DFT results

| compound | symmetry | method | unit-cell volume [Å³] | number of formula units Z |
|---|---|---|---|---|
| LuTiSbO6 | P312 | vdW-DF2 | 117.3 | 1 |
| Ca3SiO | No. 74 | PBEsol | 406.5 | 4 |